1. trigonal YSc2N3 (P-3m1, #164): AMSET without the carriers' screening of phonons (r2SCAN's bands fitted to HSE06's, with spin-orbit coupling) share of polar phonons in the pure crystal's scattering of electrons at 300 K 96 %, ratio of the best axis's peak power factor with electrons at 300 K by AMSET to the worst axis's at that doping 1.0, peak power factor with electrons at 300 K by AMSET along the best axis 27.4 μW/(cm K²), conductivity with 10¹⁹ electrons per cm³ at 300 K by AMSET 707 S/cm, mobility with 10¹⁹ electrons per cm³ at 300 K by AMSET 441 cm²/(V s)